Computed values

According to r2SCAN with HSE06 band edges, a N-on-O antisite in monosodium phosphoramidate in No. 173 has a (+1/0) level relative to the valence band maximum of 1.39 eV, a (+1/0) level's depth below the conduction band minimum of 5.68 eV, a (0/-1) level relative to the valence band maximum of 2.29 eV and a (0/-1) level's depth below the conduction band minimum of 4.77 eV.
According to r2SCAN+rVV10 with HSE06 band edges, a Li substitutional on Ca in Ca₂MgAs₂ in No. 36 (Wyckoff position 4a (0, 0.03, 0)) has a (0/-1) level relative to the valence band maximum of 0.04 eV and a (0/-1) level's depth below the conduction band minimum of 1.86 eV.
According to r2SCAN with HSE06 band edges, O on As's site in MgCdSi2As4 in I-4 has a (+1/0) level relative to the valence band maximum of 0.60 eV, a (+1/0) level's depth below the conduction band minimum of 1.28 eV, a (0/-1) level relative to the valence band maximum of 0.94 eV and a (0/-1) level's depth below the conduction band minimum of 0.94 eV.
At the HSE06 level, a N substitutional on Se in ordered ZnTe₀.₂Se₀.₈ in No. 119 (4f site at (0, 0.5, 0.05)) shows a (0/-1) level relative to the valence band maximum of 0.09 eV and a (0/-1) level's depth below the conduction band minimum of 1.98 eV.
According to HSE06, an O vacancy in Li₈Nb₂O₉ in No. 2 (site multiplicity 2, Wyckoff letter i, coordinates 0.42, 0.36, 0.06) (remark: further charges may be stable) has a (+2/+1) level relative to the valence band maximum of 3.82 eV, a (+2/+1) level's depth below the conduction band minimum of 1.12 eV, a (+1/0) level relative to the valence band maximum of 4.25 eV and a (+1/0) level's depth below the conduction band minimum of 0.69 eV.
At the HSE06 level, an Al substitutional on Sn in stannite-type CZTSe shows a (0/-1) level relative to the valence band maximum of 0.05 eV and a (0/-1) level's depth below the conduction band minimum of 0.56 eV.
According to HSE06, a Ge-on-Se antisite in orthorhombic germanium selenide (remark: further charges may be stable) has a (0/-2) level relative to the valence band maximum of 0.62 eV and a (0/-2) level's depth below the conduction band minimum of 0.74 eV.
At the HSE06 level, a Cl substitutional on Se in InGeSe in No. 166 shows a (+1/0) level relative to the valence band maximum of 0.74 eV and a (+1/0) level's depth below the conduction band minimum of 0.01 eV.